formula	space group	system	method	remark	result
CdZnSe2	P-4m2	Se_Zn defect	r²SCAN+rVV10 with HSE06 band edges	further charges may be stable	ε(+/2+) − Ev 0.04 eV; Ec − ε(+/2+) 1.80 eV; ε(0/+) − Ev 0.45 eV; Ec − ε(0/+) 1.39 eV; ε(2-/0) − Ev 1.48 eV; Ec − ε(2-/0) 0.36 eV
Ruddlesden–Popper Sr3Ti2O7	I4/mmm	F_O defect, Wyckoff 4e, x = 0, y = 0, z = 0.31	r²SCAN with HSE06 band edges	-	ε(0/+) − Ev 3.44 eV; Ec − ε(0/+) 0.00 eV
R-Nb2O5	C2/m	Cr on Nb's site	r²SCAN with HSE06 band edges	-	ε(-/0) − Ev 2.35 eV; Ec − ε(-/0) 1.37 eV; ε(2-/-) − Ev 2.73 eV; Ec − ε(2-/-) 1.00 eV
tetragonal YOF	P4/nmm	interstitial H	hybrid DFT (HSE06)	-	ε(-/+) − Ev 3.63 eV; Ec − ε(-/+) 3.00 eV